{"compound": "BaSrFe4P2As2", "space_group": "Amm2", "method": "PET-OMat-S (machine-learned potential)", "cell volume V [Å³]": 366.0, "number of formula units Z": 2}
{"compound": "ScAl2N3", "space_group": "P-6m2", "method": "hybrid DFT (HSE06)", "cell volume V [Å³]": 132.3, "number of atoms in the cell": 12}
{"compound": "P2O3", "space_group": "R3m", "method": "r2SCAN+rVV10", "cell volume V (hexagonal axes) [Å³]": 248.2, "number of formula units Z": 3}
{"compound": "WSe3", "space_group": "P6/mmm", "method": "DFT (r2SCAN)", "cell volume V (12 atoms) [Å³]": 386.1}
{"compound": "Li3FeO3", "space_group": "Pnma", "method": "r2SCAN+U", "cell volume V (Z = 4) [Å³]": 277.5}
{"compound": "BiRuAl2O6", "space_group": "R3", "method": "AM05", "cell volume V (hexagonal axes) [Å³]": 315.9, "number of formula units Z": 3}
{"compound": "diindium triselenide (In2Se3)", "space_group": "P-3m1", "method": "r2SCAN+rVV10", "cell volume V (Z = 1) [Å³]": 129.3}
{"compound": "KAg3Se2", "space_group": "C2/m", "method": "DFT-PBE", "cell volume V [Å³]": 596.6, "number of atoms in the cell": 24}